Within r²SCAN, Rb3ZnH5 (I4/mcm) is found to have a calculated minimum direct band gap of 3.79 eV.
cubic ordered Na0.25Li0.75ZnF3 (Im-3) was studied in r²SCAN, where its nearest-neighbour bond length d(Li–F) equals 1.96 Å, its nearest-neighbour bond length d(Zn–F) equals 2.02 Å and its nearest-neighbour bond length d(Na–F) equals 2.69 Å.
Within r²SCAN+rVV10, orthorhombic BiAu2Rb4P (Amm2) is found to have a Bi 6p PDOS per atom integrated over occupied states of 4.4, a normalized first moment of the occupied Bi 6p projected density of states about the VBM of -1.35 eV, a P 3p PDOS per atom integrated over occupied states of 4.4 and a normalized first moment of the occupied P 3p projected density of states about the VBM of -1.81 eV.
triclinic V4CoCuO12 (P1) was studied in r²SCAN+U shifted to the HSE06 gap, where its long-wavelength refractive index equals 2.13, its optical permittivity ε_opt equals 4.52, its real refractive index (589 nm) equals 2.22, its long-wavelength birefringence equals 0.161, its double refraction for 589 nm light equals 0.183 and its E_onset (direct absorption, α = 1/μm) equals 2.98 eV.
Within r²SCAN+SOC, tetragonal Ir9RuCo2 (P4/mmm) is found to have a ruthenium orbital moment m_orb for S ∥ a of 0.009 μB.
Within r²SCAN+SOC, holes in orthorhombic UO4H2 (Cmce) is found to have a thermoelectric power at 600 K and a carrier density of 1e+18 cm⁻³ of 721 μV K⁻¹, a thermoelectric power at 600 K and a carrier density of 1e+19 cm⁻³ of 523 μV K⁻¹, a thermoelectric power at 600 K and a carrier density of 1e+20 cm⁻³ of 330 μV K⁻¹ and a thermoelectric power at 600 K and a carrier density of 1e+21 cm⁻³ of 166 μV K⁻¹.
Within r²SCAN, triclinic Ge3PO4F3 (P1) is found to have an average self-force constant of Ge of 206 N/m, an average self-force constant of P of 995 N/m, an average self-force constant of O of 336 N/m and an average self-force constant of F of 92 N/m.
trigonal Ta4CoSr6LiO18 (P-3) was studied in HSE06, where its calculated band gap with SOC equals 4.46 eV.
Im-3m Li(100) on Fm-3m ZrN(100) was studied in r²SCAN+rVV10, where its W_sep equals 1.50 J/m², its shortest nearest-neighbor distance across the interface equals 1.98 Å and its contact potential difference Φ(Li) − Φ(ZrN) equals 0.903 eV.
The vacancy-vacancy pair (V_N–V_Si) in β-Si3N4 was studied in HSE06 (remark: v_N–v_Si(-4) may not be converged; at or just beyond a band edge in HSE06), where its transition level (3−/4−) above Ev equals 6.06 eV and its transition level (3−/4−) below Ec equals -0.29 eV.
Within r²SCAN, thortveitite-type Cu2As2O7 (-0.8% uniaxial strain along [001]) is found to have a largest single-site spin moment (m_max) of 0.706 μB, an energy relative to the unstrained structure of 0.233 meV atom⁻¹ and a uniaxial stress (+ tensile, − compressive) of -0.609 GPa.
Within r²SCAN, Co5FeS8 (F-43m) is found to have a nearest-neighbour bond length d(Co–S) of 2.25 Å and a nearest-neighbour bond length d(Fe–S) of 2.26 Å.
Within r²SCAN+rVV10, monoclinic La3NSe3 (P21/c) is found to have a Se 4p PDOS per atom integrated over occupied states of 4.6 and a normalized first moment of the occupied Se 4p projected density of states about the VBM of -1.81 eV.
a Pn-3m Cu2O(110)/Fm-3m PbSe(110) stack was studied in r²SCAN+rVV10 with HSE06 band edges, where its Ec(Cu2O) - Ec(PbSe) equals 1.45 eV.
tetragonal ordered Mg0.9375Zn0.0625O (P4/mmm) (at 300 K) was studied in r²SCAN, where its lattice thermal conductivity equals 26 W/mK, its lattice contribution to thermal conductivity in the isotopically pure limit equals 27 W/mK, its lattice thermal conductivity κL for 100 nm grains equals 14 W/mK, its lattice component of thermal diffusivity equals 7.8 mm²/s, its CV/V equals 3.30 MJ/(m³ K) and its anharmonic linewidth/frequency (heat-capacity-weighted, %) equals 0.89.
Within r²SCAN+SOC, SrAs3 (C2/m) (remark: The undoped crystal's own electrons and holes change the coefficient by 10 μV/K or more up to 10²⁰ per cm³ at 300 K, up to 10²⁰ at 600 K and up to 10²⁰ at 900 K, and the second set's often at heavier doping and lower temperature too. Those values, of which some even have their sign reversed, hang on the overlap, and on giving electrons and holes the same relaxation time. r2SCAN can close a real gap) is found to have a thermopower S (undoped, T = 300 K) of 16 μV K⁻¹, a thermopower S (undoped, T = 600 K) of 7 μV K⁻¹ and a thermopower S (undoped, T = 900 K) of -7 μV K⁻¹.
hexagonal In2ZnS4 (P-3m1) was studied in r²SCAN+SOC (remark: The undoped crystal's own electrons and holes change the coefficient by 10 μV/K or more up to 10¹⁹ per cm³ at 600 K and up to 10²⁰ at 900 K, and the second set's often at heavier doping and lower temperature too. Those values, of which some even have their sign reversed, hang on the gap, and on giving electrons and holes the same relaxation time. r2SCAN usually makes a gap too narrow. HSE06 gives these bands a gap of 1.00 eV), where its thermopower S (undoped, T = 300 K) equals -713 μV K⁻¹, its thermopower S (undoped, T = 600 K) equals -350 μV K⁻¹ and its thermopower S (undoped, T = 900 K) equals -228 μV K⁻¹.
Within PBEsol, orthorhombic ordered Ba0.5Sr0.5ZrO3 (Amm2) (+1% biaxial strain in the (100) plane) is found to have an energy relative to the unstrained structure of 2.674 meV atom⁻¹ and an average in-plane stress (tensile positive) of 3.160 GPa.
the Pn-3m Ag2O(110)/Pm-3m CsPbBr3(110) interface was studied in r²SCAN+rVV10, where its W_sep equals 0.607 J/m², its shortest nearest-neighbor distance across the interface equals 2.30 Å and its potential step due to the interface dipole equals -0.567 eV.
Holes in tetragonal Bi3Sr5F (I4/mcm) was studied in HSE06+SOC, where its peak τ-scaled power factor σS²/τ at 600 K under the constraint abs(S) ≥ 100 μV K⁻¹ equals 6.4 ×10¹⁰ W/(m K² s).
Within r²SCAN+U shifted to the HSE06 gap, rhombohedral FeMn3Li4O8 (R-3m) is found to have a refractive index perpendicular to the c axis at 589 nm of 3.65 and a refractive index along the c axis at 589 nm of 3.37.
monoclinic InMnSrBr5 (C2/c) was studied in r²SCAN+U+rVV10 shifted to the HSE06 gap, where its n(589 nm) at 4° from c equals 1.87, its n (λ = 589 nm, E nearly ⊥ bc) equals 1.93 and its nb(589 nm) equals 1.94.
Within r²SCAN+D3(BJ)-ATM, Te substituting for I (site 2 of 4) in RaI4 (P-1) (1 in 24) (remark: doubtful: it includes the strain energy of another functional's geometry) is found to have a substitution energy of 1.8 eV.
Within r²SCAN, SrMg2F6 (P-31m) is found to have a highest lattice vibrational frequency of 579 cm^-1, a maximum longitudinal phonon frequency at the Gamma point of 579 cm^-1, an average phonon frequency of 287 cm^-1, a Debye temperature from the mean phonon frequency of 550 K, a width of the largest phonon bandgap of 0 cm^-1 and a zero-point energy correction of 53.3 meV atom⁻¹.
orthorhombic ordered SrGe0.25Si0.75 (Pmm2) was studied in r²SCAN, where its interband imaginary permittivity ε″ at 0.5 eV equals 11, its interband imaginary permittivity ε″ at 0.75 eV equals 10, its interband imaginary permittivity ε″ at 1 eV equals 13, its interband imaginary permittivity ε″ at 1.25 eV equals 6.1, its interband imaginary permittivity ε″ at 1.5 eV equals 5.4 and its interband imaginary permittivity ε″ at 2 eV equals 8.0.
Within r²SCAN, a substitutional gold impurity at the palladium site (Au_Pd) (site 3 of 3) in rhombohedral Pd5Pt3 (R-3m) (1 in 20) is found to have an a of 5.538 Å, a lattice parameter c of 13.64 Å, an average distance from the dopant site to its 12 nearest neighbors of 2.792 Å and a volume change per atom of 0.520 %.
Within HSE06, monoclinic Al2Cu3AgNi (Cm) is found to have a calculated band gap of 0.0 eV.
Tl2BeBr4 (P21/m) was studied in r²SCAN+rVV10, where its CBM effective mass equals 0.48 m0.
trigonal Nb2Ti2Mg5C3O6 (P-3m1) was studied in r²SCAN, where its modulus of elasticity in shear equals 144 GPa and its Young's modulus equals 350 GPa.
The (001) surface of triclinic Ti13S24 (P-1) (terminated by S (out of 4 S) over a half-occupied layer of Ti, 3 S (out of 4 S), 2 Ti, 4 S, 2 Ti, 4 S and 3 Ti) was studied in r²SCAN, where its half the trace of the surface stress tensor (tensile positive) equals 0.1 N/m.
orthorhombic Pt3Y2P (Fmmm) was studied in r²SCAN, where its color coordinate L* equals 77, its redness (a*) equals 2, its b* equals 6 and its CIELAB chroma C* equals 6.
orthorhombic Al3Ta2 (Cmcm) (at 10 GPa) was studied in PBEsol, where its volume equals 15 A^3/atom.